compound & symmetry & functional & remark & result \\
\hline
Al$_4$SnGeSi$_2$O$_{14}$ & Cm & rigid-ion Morse (force field) & - & unit cell volume 470.1 Å³; number of formula units Z 2 \\
RbAgPtCl$_6$ & P312 & r2SCAN+rVV10 & - & cell volume (Z = 1) 265.9 Å³ \\
Ca$_2$Hg$_3$Sn & R$\bar{3}$m & SevenNet-0 (machine-learned potential) & - & volume of the conventional unit cell (hexagonal axes) 492.7 Å³; number of formula units Z 3 \\
SrAuSe$_2$ & C2/m & hybrid DFT (HSE06) & doubtful: the cells may differ in a second way, such as a distortion that only some of them made, so their differences needn't come from the stated change & unit cell volume (Z = 2) 214.5 Å³ \\
ErSBr & Pmmn & rVV10 & - & conventional cell volume 172.6 Å³; number of atoms in the cell 6 \\
TiWC & I$\bar{4}$m2 & DFT (PBE) & - & unit cell volume (12 atoms) 156.5 Å³; volume per atom 13.04 Å³ \\
NbZnGa & P4/nmm & PET-OMAD-S (machine-learned potential) & - & conventional cell volume (Z = 2) 92.13 Å³ \\
wurtzite CdS & - & PET-MAD-S 1.6+D3(BJ) (machine-learned potential) & - & conventional cell volume (Z = 2) 99.88 Å³; volume per atom 24.97 Å³ \\